{"formula": "Ca3Sn2PbHg3O6Cl6", "sg": "Cm", "xc": "HSE", "unit cell volume (42 atoms) [Å³]": 872.0, "volume per atom [Å³]": 20.76}
{"formula": "PdAu", "sg": "R-3m", "xc": "GGA-PBEsol", "unit cell volume (hexagonal axes) [Å³]": 95.59, "number of formula units Z": 3}
{"formula": "ordered Ba0.25Ca0.75Te", "sg": "Cmmm", "xc": "r²SCAN", "unit cell volume [Å³]": 567.4, "number of atoms in the cell": 16, "volume per atom [Å³]": 35.46}
{"formula": "BaYGaTe4", "sg": "Pnma", "xc": "r²SCAN", "unit cell volume [Å³]": 1084, "number of atoms in the cell": 28, "volume per atom [Å³]": 38.72}
{"formula": "Zr28WAl13C14", "sg": "P-6", "xc": "r²SCAN", "unit cell volume [Å³]": 967.7, "number of atoms in the cell": 56}
{"formula": "VRu3B8", "sg": "Pmm2", "xc": "r²SCAN", "unit cell volume [Å³]": 105.0, "number of atoms in the cell": 12}
{"formula": "La3YSe8", "sg": "Cm", "xc": "GGA-PBEsol", "unit cell volume (Z = 2) [Å³]": 665.2}
{"formula": "ScNiGa", "sg": "Pnma", "xc": "r²SCAN", "unit cell volume (12 atoms) [Å³]": 186.4}
{"formula": "K2CoPtF6", "sg": "P4/m", "xc": "r2SCAN+U", "unit cell volume [Å³]": 147.1, "number of formula units Z": 1}
{"formula": "K4BiAsO5", "sg": "Amm2", "xc": "PBEsol+D3", "unit cell volume [Å³]": 460.1, "number of atoms in the cell": 22}
{"formula": "TaMo3", "sg": "Cmmm", "xc": "GGA-PBEsol", "unit cell volume [Å³]": 126.7, "number of atoms in the cell": 8, "volume per atom [Å³]": 15.84}
{"formula": "PdAu2Cl4", "sg": "I4/m", "xc": "r2SCAN+rVV10", "unit cell volume (Z = 2) [Å³]": 375.2}